DFT results

the barium actinium iron oxide BaAcFe2O5 in P4/mmm was studied in DFT-r2SCAN, where its epitaxial strain on iron (001) at the optimal symmetry-conserving lattice match equals 1.3 %, its area of the smallest cell lattice-matched to iron (001) to within 2% equals 16 Å², its epitaxial strain on Fe(001) (best simple symmetry-preserving lattice match) equals 1.3 % and its lattice mismatch strain with Fe(001) at the best simple match equals 1.3 %.